Simulation summary

* K₂Cd(SeCN)₄·2H₂O [C2/c, No. 15]: r2SCAN + SOC valence-band spin splitting 0.00 meV, k-linear spin-splitting coefficient of the valence band 0.00 eV Å, conduction band spin-splitting energy 0.00 meV, linear spin-splitting coefficient of the conduction band 0.00 eV Å
* Ba₃LuB₉O₁₈ [P6₃/m, No. 176]: r2SCAN + SOC valence-band spin splitting 0.00 meV, k-linear spin-splitting coefficient of the valence band 0.00 eV Å, conduction band spin-splitting energy 0.00 meV, linear spin-splitting coefficient of the conduction band 0.00 eV Å